| Formula | Symmetry | Theory | Remark | Result |
|---|---|---|---|---|
| monoclinic Tl₃HgF₃ | Cm, #8 | optB86b-vdW | - | cell volume 315.6 Å³; number of atoms in the cell 14 |
| cubic lead iron tantalate | Fm3̄m, #225 | MACE-MPA-0 (machine-learned potential) | not the ground state | cell volume 532.4 Å³; number of atoms in the cell 40; volume per atom 13.31 Å³ |
| tetragonal Ni₄Al | I4/m, #87 | DFT (r2SCAN) | - | cell volume 109.2 Å³; number of formula units Z 2 |
| monoclinic Hf₄AgZnGa₆ | C2/m, #12 | DFT (PBE) | - | cell volume (24 atoms) 416.5 Å³; volume per atom 17.36 Å³ |